S7Sc5 (C2/m, No. 12) / r2SCAN / elastic tensor component C44 25.8 GPa / elastic tensor component C55 47.5 GPa / elastic tensor component C66 65.4 GPa / elastic tensor component C15 -7.0 GPa / elastic tensor component C25 -0.8 GPa / elastic tensor component C35 1.4 GPa
CuInSc (P-62m, No. 189) / r2SCAN / elastic tensor component C11 168 GPa / elastic tensor component C12 48.7 GPa / elastic tensor component C13 79.4 GPa / elastic tensor component C33 105 GPa / elastic tensor component C44 80.5 GPa